First-principles data

- Mg2H(BH4)3 in No. 5: r2SCAN conventional cell volume (36 atoms) 536.4 Å³
- ScVC2 in No. 166: PBE conventional cell volume (hexagonal axes) 126.2 Å³, number of atoms in the cell 12
- SrRuO4Cl in No. 2: r2SCAN conventional cell volume (Z = 2) 265.9 Å³
- HgTaS2 in No. 57: rev-vdW-DF2 conventional cell volume 351.0 Å³, number of atoms in the cell 16